First-principles data

DFT-HSE06 gives NbPd2 (Immm) (+2.4% biaxial strain in the (001) plane, other dimensions held) a theoretical band gap of 0.00 eV.
r²SCAN+rVV10 gives a Pm-3m Sr3BiN(110)/I41/amd TiO2(101) junction a work of separation of 0.93 J/m² and a shortest distance across of 2.42 Å.
DFT-r2SCAN gives Ba3Ga4Si2 (C2/m) a superconducting temperature at other mu star (0.10) of 3.6 K and a superconducting temperature at other mu star (0.16) of 1.8 K.
PBEsol + SOC predicts that half-Heusler MgAuSn (F-43m) has a superconducting temperature at other mu star (0.10) of 0.00 K and a superconducting temperature at other mu star (0.16) of 0.00 K.
When CrTe (hexagonal pyrrhotite structure, P63/mmc) is measured, the saturation moment per atom is 1.2 μB (0 K). DFT-HSE06 gives CrTe (#119) (remark: not the ground state) a magnetic moment of 0.00 μB per atom.
r²SCAN+rVV10 predicts that amorphous Al58Si35Ba7 oxynitride with 40% N (remark: a learned potential made the glass; this method failed its lab check; its conductivities tend to be low) has a Allen-Feldman thermal conductivity at 300 K of 1.16 W/(m K) and a thermal diffusivity at 300 K of 0.536 mm²/s.
PBEsol+DMFT predicts that NbMoCo3Al3 (Pmm2) has a largest lasting moment of a d shell in the paramagnet of 1.084 μB, a largest instantaneous moment of a d shell of 1.784 μB and a mass enhancement of the quasiparticles of 2.160.
DFT-r2SCAN predicts that Ti3Ge (#59) has a log moment slope with log volume of 9.16 and a hydrostatic bulk modulus of 123 GPa.
DFT-r2SCAN gives amorphous Mo47N33Ti20 (remark: a learned potential made the glass; this method failed its lab check) a total thermal conductivity at 300 K of 4.55 W/(m K), an electronic thermal conductivity at 300 K of 3.86 W/(m K) and a vibrational thermal conductivity at 300 K of 0.69 W/(m K).
r²SCAN+U gives Y2ZnCrO6 (P-1) a site moments (Cr) of 1.69 μB.
r²SCAN with HSE06 band edges predicts that N vacancy in Ca5Si2N6 (C2/m) (site 4i at 0.36 0 0.07, in the growth that favours it most) (remark: further charges may be stable) has a formation energy with Fermi level at valence band top (charge +3) of -2.57 eV, a formation energy with Fermi level at valence band top (charge +2) of -2.05 eV, a formation energy with Fermi level at valence band top (charge +1) of -1.18 eV, a formation energy with Fermi level at valence band top (charge 0) of 1.34 eV and a formation energy with Fermi level at valence band top (charge -1) of 3.80 eV.
r²SCAN with HSE06 band edges gives an Al substitutional on Ti in MgTi2O10P2 (#14) a unpaired electrons (charge +2) of 1, a unpaired electrons (charge +1) of 0.00, a unpaired electrons (charge 0) of 1 and a unpaired electrons (charge -1) of 0.00.
DFT-PBEsol gives SnPtSc (#190) a magnetic moment of 0.00 μB per atom.
DFT-r2SCAN gives ScHfRhIr (F-43m) a states at the Fermi level of 0.61 per eV per atom.
DFT-r2SCAN predicts that ordered In0.75Ga0.25N (#8) has a bulk modulus of 149 GPa.
DFT-r2SCAN gives Al4Ga2Ag3 (#2) an interband ε2 (3 eV) of 12 and an interband ε2 (5 eV) of 2.6.
DFT-PBEsol predicts that Ga2F3 (#12) (at p = 8 GPa) (remark: doubtful: two programs disagree under PBEsol) has a hole mass (harmonic mean over directions) of 1.637 m_e.
r²SCAN+rVV10 gives InY5Se4 (#87) a colour CIELAB (L*) of 68, a colour CIELAB (a*) of 1, a colour CIELAB (b*) of 4 and a colour CIELAB (C*) of 4.
r²SCAN+rVV10 predicts that a Pnma LaLuO3(100)/F-43m CdS(110) junction has a work of separation of 1.17 J/m², a shortest distance across of 2.18 Å and an interface dipole of -0.95 eV.
DFT-r2SCAN predicts that Ni9HfY2 (#166) has a magnetisation of 0.12 T and a spin polarisation at Fermi level of -50 %.
DFT-r2SCAN predicts that RhBa2O4 (#142) has a hydrostatic bulk modulus of 112 GPa.
DFT-r2SCAN gives Sr6Y2Al4O15 (C2) (remark: signs depend on the cell's orientation) a piezoelectric stress coefficient (e14) of -0.16 C/m², a piezoelectric stress coefficient (e16) of 0.35 C/m², a piezoelectric stress coefficient (e21) of 0.33 C/m², a piezoelectric stress coefficient (e22) of 0.39 C/m², a piezoelectric stress coefficient (e23) of -0.09 C/m² and a piezoelectric stress coefficient (e25) of 0.11 C/m².
EAM (force field) predicts that Al3NiTa2 (#166) (remark: doubtful: it relaxed to a cell whose proportions differ from the given one's by over 8%) has a volume of 16.0 Å³ per atom.
Experiment gives RhSb3 (Im-3) a bulk modulus of 95 GPa (skutterudite, powder, 298 K, Birch fit below 10 GPa, B0' fixed at 6, high-pressure XRD). B3LYP predicts that RhSb3 (#204) has a bulk modulus of 86 GPa.